1. MnCo2 in I4/mmm: GGA-PBE magnetic moment 2.11 μB/formula unit